- Eu1 Hf1 K1 Mo1 O6 (F-43m, No. 216): PBE+U (remark: another spin order may be lower) magnetic moment 6.96 μB per formula unit
- Hf1 La4 N5 (C2/m, No. 12): DFT (r2SCAN) magnetic moment 0.00 μB per formula unit
- LiMnAu2 (Fm-3m): r2SCAN+SOC (remark: another spin order may be lower) magnetic moment 4.36 μB per formula unit
- ZnTe (F-43m): r2SCAN+rVV10 magnetic moment 0.00 μB per formula unit
- Ga4 Ti2 Y1 (I4/mmm, No. 139): DFT (r2SCAN) magnetic moment 0.00 μB per formula unit
- MoCl3 (molybdenum trichloride) (P-62m, No. 189): vdW-DF3-opt2 magnetic moment 0.00 μB per formula unit
- Fe1 Mn2 Zn1 (F-43m, No. 216): MS-B86bl (remark: another spin order may be lower) magnetic moment 9.80 μB per formula unit
- rhombohedral neodymium oxyfluoride (R-3m, No. 166): rev-vdW-DF2 (remark: 4f moments left out) magnetic moment 0.00 μB per formula unit
- Ir1 Se2 Th3 (Immm, No. 71): DFT (r2SCAN) magnetic moment 0.00 μB per formula unit
- Mn(SeO3)2 (manganese(IV) selenite) (P2_1/c, No. 14): r2SCAN+U magnetic moment 3.00 μB per formula unit
- MnCoRuGe (F-43m): DFT (r2SCAN) (remark: the magnetic order is undecided) magnetic moment 0.00 μB per formula unit
- Al1 Co2 Cu2 (I4/mmm, No. 139): DFT (LDA) (remark: another spin order may be lower) magnetic moment 1.06 μB per formula unit